According to DFT (r2SCAN), Hf2CoIn in P4/mmm has a unit cell volume of 74.80 Å³ and a number of atoms in the cell of 4.

At the PET-OMat-S (machine-learned potential) level, Ga3AlAs2P2 in Pmm2 shows a unit cell volume of 178.0 Å³ and a number of formula units Z of 1.

According to hybrid DFT (HSE06), NbAl5 in Amm2 has a unit cell volume of 195.3 Å³, a number of formula units Z of 2 and a volume per atom of 16.27 Å³.

At the DFT (r2SCAN) level, BiMgPaO6 in P312 shows a unit cell volume of 117.8 Å³ and a number of atoms in the cell of 9.

At the PET-OMAD-S (machine-learned potential) level, Pb5C4Ge in R3m shows a unit cell volume (hexagonal axes) of 615.2 Å³, a number of formula units Z of 3 and a volume per atom of 20.51 Å³.

According to MS0, MgYRh2Si2 in P-3m1 has a unit cell volume of 100.4 Å³, a number of formula units Z of 1 and a volume per atom of 16.74 Å³.

At the DFT (r2SCAN) level, Ba3IrO7 in P4/mbm shows a unit cell volume of 347.8 Å³ and a number of formula units Z of 2.

At the SOGGA level, SrZnSi2O6 in R-3 shows a unit cell volume (hexagonal axes) of 361.9 Å³ and a number of atoms in the cell of 30.